Computed values

r²SCAN run on BaNb5O8 in P4/m finished: net spin moment = 0.00 μ_B/atom
HSE06 run on WNi3In2 in P4/mmm finished: calculated energy gap = 0.00 eV